First-principles data

formula, symmetry, theory, result
Au3Zr, Pmmn, DFT-r2SCAN, unit-cell volume (8 atoms) 146.1 Å³; volume per atom 18.26 Å³
BaO12Sr3Ti4, I4mm, DFT-HSE06, unit-cell volume 484.0 Å³; number of atoms in the cell 40
Bi5As3, R3m, DFT-PBE, "unit-cell volume (hexagonal axes, 24 atoms) 761.8 Å³; volume per atom 31.74 Å³"
C2N2TaZr3, R-3m, DFT-r2SCAN, unit-cell volume (hexagonal axes) 289.0 Å³; number of atoms in the cell 24; volume per atom 12.04 Å³
AsGaSi2, R3m, DFT-r2SCAN, "unit-cell volume (hexagonal axes, 12 atoms) 256.8 Å³"
CdO8S2Sr, Amm2, PBEsol+D3(BJ), unit-cell volume (24 atoms) 312.2 Å³; volume per atom 13.01 Å³
CoGeNS2, P-3, r2SCAN+rVV10, unit-cell volume (Z = 6) 404.1 Å³; volume per atom 13.47 Å³
Li2Nb2O7Pb, I4/mmm, DFT-PBE, unit-cell volume (Z = 2) 292.0 Å³
BaPd2Sb2Zr, P-3m1, DFT-r2SCAN, unit-cell volume (6 atoms) 149.7 Å³
kyanite (Al2O5Si), -, r2SCAN+rVV10, unit-cell volume 291.5 Å³; number of atoms in the cell 32
beta-nickelous oxalate, -, r2SCAN+U, unit-cell volume (14 atoms) 137.6 Å³
zinc monoselenide, P42/mnm, LAK, unit-cell volume 199.8 Å³; number of atoms in the cell 8
Na2Nb2O3S3, R3, SevenNet-l3i5 (machine-learned potential), unit-cell volume (hexagonal axes) 506.2 Å³; number of atoms in the cell 30
In2Ni4Sr, I4/mcm, DFT-r2SCAN, unit-cell volume 486.4 Å³; number of formula units Z 4
CdPt2Si2, C2/m, DFT-PBEsol, unit-cell volume (Z = 2) 166.8 Å³
Cr2MnTa, F-43m, N12, unit-cell volume (Z = 4) 200.6 Å³; volume per atom 12.54 Å³
LaRh3Y2, P-3m1, DFT-r2SCAN, unit-cell volume (6 atoms) 125.8 Å³
Al4MgSr, F-43m, DFT-r2SCAN, unit-cell volume (24 atoms) 508.7 Å³; volume per atom 21.19 Å³
BeCdTe3Zn, Cc, DFT-PBEsol, unit-cell volume (24 atoms) 660.5 Å³
AlZn, I41/amd, DFT-r2SCAN, unit-cell volume (Z = 4) 122.8 Å³
LaGa2Ge2, P-3m1, MACE-MPA-0 (machine-learned potential), unit-cell volume 114.8 Å³; number of atoms in the cell 5; volume per atom 22.97 Å³
CuMg3O4, Pm-3m, DFT-r2SCAN, unit-cell volume (Z = 1) 73.68 Å³
In3La2Se6Y, C2/m, DFT-r2SCAN, unit-cell volume 739.0 Å³; number of atoms in the cell 24; volume per atom 30.79 Å³
Al2Co2Cu, I4/mmm, DFT-PBE, unit-cell volume (10 atoms) 122.7 Å³